Computed values

- W<sub>3</sub>TiS<sub>6</sub>Te<sub>2</sub> (Imm2): HSE06+D3(BJ) unit cell volume 446.6 Å³, number of atoms in the cell 24, volume per atom 18.61 Å³
- Cs2Te (I41/amd): PBE unit cell volume (Z = 4) 1025 Å³, volume per atom 85.42 Å³
- ScIn<sub>2</sub>AlO<sub>6</sub> (Cm): PBE unit cell volume 244.9 Å³, number of formula units Z 2, volume per atom 12.25 Å³
- Mg<sub>2</sub>CdO<sub>3</sub> (P-3m1): r²SCAN+rVV10 unit cell volume 62.79 Å³, number of atoms in the cell 6
- Ge<sub>2</sub>BiSbSe<sub>5</sub> (Cm): PBEsol unit cell volume 462.9 Å³, number of atoms in the cell 18, volume per atom 25.72 Å³
- LaYIrO<sub>5</sub> (Pnma): r2SCAN unit cell volume 464.6 Å³, number of atoms in the cell 32, volume per atom 14.52 Å³
- Sr<sub>2</sub>NbO<sub>4</sub> (I4/mmm): PBEsol unit cell volume 200.8 Å³, number of atoms in the cell 14
- In2Al3As3P2 (Imm2): PBEsol unit cell volume 476.8 Å³, number of formula units Z 2
- PdNiGeSi (Pm): MACE-MPA-0 (machine-learned potential) unit cell volume 114.0 Å³, number of formula units Z 2, volume per atom 14.25 Å³
- HgThMoSe<sub>6</sub> (Pc): r²SCAN+rVV10 unit cell volume 907.2 Å³, number of formula units Z 4
- Pb<sub>2</sub>ZrSnO<sub>6</sub> (P4/mmm): SevenNet-0 (machine-learned potential) unit cell volume 144.8 Å³, number of atoms in the cell 10
- TaAl (R-3m): PBEsol unit cell volume (hexagonal axes) 101.5 Å³, number of formula units Z 3, volume per atom 16.92 Å³
- Mg<sub>4</sub>S<sub>3</sub>Te (P3m1): PBEsol unit cell volume 199.1 Å³, number of formula units Z 1, volume per atom 24.89 Å³
- Sr<sub>6</sub>SSe<sub>3</sub>Te<sub>2</sub> (C2/m): r²SCAN+SOC unit cell volume 781.8 Å³, number of formula units Z 2
- La<sub>2</sub>Pt<sub>4</sub>ZnSi<sub>3</sub> (P-4m2): r2SCAN unit cell volume (Z = 1) 184.9 Å³, volume per atom 18.49 Å³
- HfTa<sub>2</sub>Ga (Cmcm): r2SCAN unit cell volume (16 atoms) 296.3 Å³
- In<sub>2</sub>Ga<sub>2</sub>SSe<sub>3</sub> (P3m1): PBEsol+D3 unit cell volume 205.9 Å³, number of formula units Z 1
- Hf<sub>2</sub>HgN (P6<sub>3</sub>/mmc): LDA unit cell volume 124.3 Å³, number of formula units Z 2, volume per atom 15.54 Å³
- NaHg<sub>2</sub> (P6/mmm): SevenNet-0 (machine-learned potential) (remark: doubtful: it relaxed to a cell whose proportions differ from the given one's by over 8%) unit cell volume 79.52 Å³, number of formula units Z 1, volume per atom 26.51 Å³
- CeScSi-type GdTiGe: r2SCAN unit cell volume 258.0 Å³, number of formula units Z 4, volume per atom 21.50 Å³
- In<sub>2</sub>GaAs<sub>3</sub> (I-4m2): SevenNet-0 (machine-learned potential) unit cell volume (12 atoms) 331.7 Å³
- GeZnO2 (P3m1): SevenNet-l3i5 (machine-learned potential) (remark: doubtful: it relaxed to a cell whose proportions differ from the given one's by over 8%) unit cell volume 59.62 Å³, number of atoms in the cell 4, volume per atom 14.90 Å³
- MgHgSn<sub>2</sub>P<sub>4</sub> (I-4): MS-PBEl unit cell volume 409.4 Å³, number of formula units Z 2
- Rb<sub>5</sub>I<sub>4</sub>Br (P-6m2): r²SCAN+rVV10 unit cell volume 469.3 Å³, number of formula units Z 1